Crystal  Space group  System  Method  Cu solution enthalpy [eV]  Enthalpy of solution of Cu at saturation [eV]  ΔV<sub>rel</sub>(Cu) [Å³]  Excess of the dissolution enthalpy at saturation over its element-referenced value [eV]
Nb2V2C3  C2/m  dilute Cu solute  r²SCAN  2.52  2.52  0.8  0.00